- C17H16ClN3O2 [P-1]: r2SCAN+rVV10 unit cell volume 741.0 Å³, number of formula units Z 2
- Si19C4 [I-43m, no. 217]: DFT-r2SCAN unit cell volume 801.3 Å³, number of atoms in the cell 46, volume per atom 17.42 Å³